Simulation summary

AgAu4Zn2Al (P4/mmm, No. 123)
functional: the RPA on the bulk modulus (on r2SCAN's orbitals)
random phase approximation (RPA) bulk modulus B: 139 GPa

ThGaSi (Imma, No. 74)
functional: the RPA on the bulk modulus (on r2SCAN's orbitals)
random phase approximation (RPA) bulk modulus B: 109 GPa